When rhombohedral Y₂Fe₁₇N₃ is calculated with r2SCAN with spin–orbit coupling, the orbital moment of N for c-axis magnetisation is 0.002 μ_B.
When intermetallic La₂MnCo₂ (space group Immm) is calculated with r2SCAN with spin–orbit coupling, the Co orbital magnetic moment (spin quantization axis along a) is 0.052 μ_B.
We ran r2SCAN with spin–orbit coupling on intermetallic TaFeNiRh (space group Pmmm) and found that its m_orb(Ni) for M ∥ b is 0.004 μ_B and its m_orb(Rh) for M ∥ b is 0.007 μ_B.
When Mg2CrTiN4 (space group P2/m) is calculated with r2SCAN with spin–orbit coupling, the m_orb(Cr) for M ∥ b is -0.023 μ_B.